Computed values

Task: estimate the r2SCAN result for Ir₂V₂La (No. 139).
Answer: N(EF) including spin-orbit coupling 0.62 per eV per atom and atomisation energy per atom including spin-orbit effects 5.78 eV atom⁻¹

Q: What does r2SCAN give for CrRhIr6 (P4/mmm)?
A: The N(EF) including spin-orbit coupling is 0.78 per eV per atom and the atomisation energy per atom including spin-orbit effects is 6.01 eV atom⁻¹.

Task: estimate the r2SCAN result for NiSbS (No. 14).
Answer: N(EF) including spin-orbit coupling 0.41 per eV per atom

Q: What does r2SCAN give for In₂Zn₃Pt₂ (No. 194)?
A: The N(EF) including spin-orbit coupling is 0.37 per eV per atom.

Q: What does r2SCAN give for Ir₂Rh₂Fe (No. 71)?
A: The N(EF) including spin-orbit coupling is 0.95 per eV per atom and the atomisation energy per atom including spin-orbit effects is 5.64 eV atom⁻¹.

Task: estimate the r²SCAN+rVV10 result for Pd₂Sr₂Sb₃ (No. 63).
Answer: N(EF) including spin-orbit coupling 0.32 per eV per atom

Task: estimate the r2SCAN result for MoWV (No. 12).
Answer: N(EF) including spin-orbit coupling 0.51 per eV per atom

Q: What does r²SCAN+rVV10 give for Hg2SnS (P21/m)?
A: The N(EF) including spin-orbit coupling is 0.13 per eV per atom.